crystal & symmetry & system & method & G_0W_0(r²SCAN) QP spectral weight Z at the Fermi energy & quasiparticle band narrowing at the Fermi energy (G₀W₀ on top of r²SCAN) [%] & occupied quasiparticle bandwidth from one-shot GW on r2SCAN [eV] \\
\hline
Nb2OF4 & Im-3m & start: r²SCAN & G0W0 from r2SCAN & 0.59 & -2 & 2.79 \\